| Crystal | Symmetry | System | Functional | Remark | Result |
|---|---|---|---|---|---|
| tetragonal Br5 Cl1 Tl2 U1 | I4mm | - | r²SCAN+rVV10 | - | E above hull 64 meV/atom; cohesive energy per atom 3.52 eV/atom; D_calc 5.98 g/cm³; heat of formation with spin-orbit effects included -1.355 eV/atom |
| Cu2Ag8In | C2/m | - | DFT (r2SCAN) | - | colour parameter L* 93; CIELAB a* 0.00; CIELAB b* 20; metric chroma C*ab 20 |
| orthorhombic Ba1 P3 Sn1 Y1 | Cmcm | - | r²SCAN+rVV10 | - | magnetic moment 0.0 μB/atom |
| trigonal Cd1 I2 | P-3m1 | sheet, 4 layers thick | HSE06+D3 | - | cleavage energy Ecl 0.1 J m-2 |
| tetragonal Ga2 La1 Rh2 | I4/mmm | - | DFT (r2SCAN) | - | electronic DOS at the Fermi energy 0.43 per eV per atom |
| orthorhombic Au1 Co2 Th2 | Cmmm | - | DFT (r2SCAN) | - | formation energy per atom -0.3 eV/atom |
| amorphous Hf0.52Si0.48O0.86N0.76 | - | - | r²SCAN with HSE06's shift | a learned potential made the glass | calculated optical band gap Eg from the Tauc plot 3.777 eV; n at 633 nm 2.110 |
| Lu3O2F5 | Pnma | - | DFT (r2SCAN) | - | E above hull 0.0 meV/atom; cohesive energy per atom 6.57 eV/atom; D_calc 8.84 g/cm³ |
| orthorhombic Ge6 Mo1 Zr2 | C222 | - | PET-OMat-S (machine-learned potential) | - | atomic volume 17 Å3/atom |
| orthorhombic Pd1 Pt1 V2 | Cmmm | - | DFT (r2SCAN) | - | average interband ε₂ between 800 and 2500 nm 39 |
| K3BAs2 | C2/c | (11-1) surface, ending in K over As | r²SCAN+rVV10 | - | directionally averaged tensile surface stress 0.2 N/m |
| tetragonal As2 Br1 I1 Zn4 | I-4 | - | r²SCAN+D3(BJ) | - | one-third of the trace of the high-frequency dielectric tensor 6.697; long-wavelength refractive index n∞ averaged over polarisation directions 2.588 |
| monoclinic Ni1 Sb1 Te3 | C2/m | - | r²SCAN+rVV10 | - | Sb quadrupolar coupling magnitude 152 MHz; highest pure quadrupole resonance frequency of antimony 43.1 MHz |
| tetragonal Rb2 Se4 Ta1 Tl1 | I-42m | - | DFT (r2SCAN) | - | atomic volume 35 Å3/atom |
| monoclinic Ba2 Ce1 Li2 S5 | C2/m | - | r²SCAN shifted to the HSE06 gap | - | calculated onset energy in excess of the band gap Eg 0.33 eV; energy at which direct absorption first reaches 10 per micrometre 2.95 eV; absorption coefficient at 589 nm from direct transitions 0.00 per μm; ideal solar cell efficiency η (thickness L = 0.5 μm, direct absorption) 10.9 % |
| orthorhombic Al1 Ni2 Tb2 | Immm | - | DFT (r2SCAN) | - | energy below which phonons contribute half of the electrical resistivity at 77 K 11 meV |